Simulation summary

tetragonal CdPbS2 (space group P-4m2), in the unit cell of CdHgS2 by MS2 => hole mass (harmonic mean over directions) 0.657 m_e
orthorhombic Nb2Pd3Se8 (space group Pbam), +1% (001) biaxial strain by r2SCAN meta-GGA => hole mass (harmonic mean over directions) 0.765 m_e, energy relative to the unstrained cell 0.426 meV/atom, mean in-plane stress, positive in tension 0.423 GPa
cubic cesium sodium yttrium chloride (Cs2NaYCl6) (space group Fm-3m) by GGA-PBE (remark: doubtful) => hole mass (harmonic mean over directions) 1.831 m_e
wurtzite boron arsenide (space group P63mc) by GFN1-xTB (tight binding) => hole mass (harmonic mean over directions) 0.263 m_e